| Crystal | Symmetry | Functional | C_abs/V of a small sphere in water (400–700 nm) [μm²/μm³] | C_abs/V of a small sphere in water (700–1350 nm) [μm²/μm³] |
|---|---|---|---|---|
| ordered AuGa0.5Al0.5 | No. 160 | DFT-r2SCAN | 11 | 2.2 |
| Na2Sr2Zn | I4/mmm | DFT-r2SCAN | 75 | 5.7 |
| CrB-type CaSi | No. 63 | DFT-r2SCAN | 10 | 6.6 |
| Sc3Cu2Au | P4/mmm | DFT-r2SCAN | 27 | 8.4 |
| Cu7Zr2 | No. 12 | DFT-r2SCAN | 17 | 4.2 |
| Hf3P4Ru4 | No. 71 | DFT-r2SCAN | 11 | 5.3 |
| Ca3Ga3Si | No. 12 | DFT-r2SCAN | 16 | 6.5 |
| CuLa | No. 221 | DFT-r2SCAN | 21 | 8.0 |
| Pd2ZnIn | Fm-3m | DFT-r2SCAN | 38 | 1.3 |
| GeTa2V3 | No. 194 | DFT-r2SCAN | 12 | 3.9 |
| ScZrGe2 | Amm2 | DFT-r2SCAN | 13 | 5.5 |
| Au3Mg2Zn2 | No. 65 | DFT-r2SCAN | 11 | 2.4 |
| C2Hf4SbZn | No. 187 | DFT-r2SCAN | 20 | 5.3 |
| Y8SiP3Se4 | R-3m | DFT-r2SCAN | 12 | 17 |
| Au3Mg3Pd2 | No. 47 | DFT-r2SCAN | 25 | 3.8 |
| Pd3Sb4Sr2Y | No. 115 | r2SCAN+rVV10 | 14 | 11 |
| Ge4MgSr2Zn3 | No. 115 | DFT-r2SCAN | 11 | 7.8 |
| Co4NbZn | No. 216 | DFT-r2SCAN | 11 | 3.9 |
| PtRhTa2 | No. 65 | DFT-r2SCAN | 12 | 5.6 |
| BaGaIr2Si | No. 129 | DFT-r2SCAN | 16 | 5.5 |
| BiMg2Se | No. 166 | DFT-r2SCAN | 24 | 8.5 |
| Ba5LaPt4 | C2/m | DFT-r2SCAN | 21 | 11 |
| Hf6MnZn5 | No. 71 | DFT-r2SCAN | 12 | 3.4 |
| Ba2Ga4Ge3Pd | No. 115 | DFT-r2SCAN | 14 | 5.3 |